DFT results

Crystal & Symmetry & Theory & Result \\
\hline
F-43m ScAuSn(100) on P4/nmm CaHI(001) & - & r²SCAN+rVV10 with HSE06 band edges & valence offset (film less substrate) 3.30 eV; conduction offset (film less substrate) -0.46 eV \\
monoclinic C$_{11}$H$_{18}$F$_3$NO$_3$ & P2$_1$/m & r²SCAN+rVV10 & hole mass (along b) 3.3 m_e \\
Bi2TeO6 & P21/c & DFT-r2SCAN & strongest Raman line 284 cm-1; strongest Raman line percent of area 25; strongest Raman line efficiency 460 ×10⁻⁹ per cm per sr; total Raman efficiency 1800 ×10⁻⁹ per cm per sr; mean electronic permittivity 4.17 \\
monoclinic Na$_2$Dy$_2$B$_2$TeO$_{10}$ & P2$_1$/c & DFT-r2SCAN & isochoric specific heat at 298 K 0.437 J/(g K) \\